First-principles data

Calculations on HfTaB4 [Immm] with PBEsol yield a total spin moment per formula unit of 0.00 μB.
Calculations on L12 Fe3Ga [Pm-3m] with WC yield a magnetic moment of 6.83 μB per formula unit.
With r²SCAN, we obtain for Ba4TiTa3O12 [Im-3m] a net magnetic moment of 0.00 μB/formula unit.
Calculations on W4Si3 [I-43d] with r²SCAN yield a total spin moment of 0.00 μB per formula unit.
With PBE+U, we obtain for NaPbVO4 [Pnma] a magnetic moment per formula unit of 0.00 μB.
Calculations on RbNi2S3 [R-3m] with r2SCAN+rVV10 yield a total magnetic moment per formula unit of 0.00 μB.
With r²SCAN, we obtain for SrFeOTe [Cmcm] (remark: another spin order may be lower) a net magnetic moment of 3.84 μB/formula unit.
With r²SCAN, we obtain for Ce2PuN2Se2 [C2/m] a magnetic moment of 6.00 μB/formula unit.
With HSE06, we obtain for HoAsO4 [I41/amd] (remark: other calculations of this phase find no net moment) a total magnetic moment per formula unit of 4.00 Bohr magnetons.
Calculations on Cu3TaO4 [Cmmm] with r²SCAN yield a magnetic moment per formula unit of 0.00 μB.
Calculations on MnPdSi [P-62m] with r²SCAN yield a magnetic moment per formula unit of 0.00 μB.
With r2SCANh, we obtain for Zn7Sn(O2)8 [R-3] a net magnetic moment of 0.00 μB per formula unit.
With r2SCAN+U, we obtain for TiTaSbO6 [Cc] a magnetic moment per formula unit of 0.00 μB.
With r²SCAN, we obtain for Ni4Pt4Cu3In4Sn4 [Amm2] a net moment per formula unit of 0.00 μB.
Calculations on KAsS2 [C2/c] with r²SCAN yield a magnetic moment of 0.00 μB per formula unit.
Calculations on CaMn3Ge [I4/mmm] with r²SCAN (remark: the magnetic order is undecided) yield a magnetic moment per formula unit of 0.00 μB.
With PBE+U, we obtain for Co2Bi3O7 [Cmc21] (remark: another spin order may be lower) a total spin moment per formula unit of 5.00 μB.
With HSE06, we obtain for NiGa2Se4 [I-42m] a total magnetic moment per formula unit of 0.00 Bohr magnetons.
With r²SCAN, we obtain for Fe3W4N8 [C2/m] a total magnetic moment per formula unit of 3.89 μB.
With PBEsol, we obtain for Ba2TiRuO6 [P4/mmm] (remark: another spin order may be lower) a total magnetic moment per formula unit of 0.73 μB.
Calculations on CrSnIrO6 [P42nm] with r2SCAN+U yield a net magnetic moment of 1.00 μB per formula unit.
With r²SCAN, we obtain for Ca2CuSi3 [P6/mmm] a magnetic moment per formula unit of 0.00 μB.
Calculations on ScMn2Si2 [I4/mmm] with r²SCAN (remark: other calculations of this phase find no net moment) yield a total magnetic moment of 4.47 μB/formula unit.
With r2SCAN+rVV10, we obtain for ThOs [Cmcm] a magnetic moment of 0.00 μB per formula unit.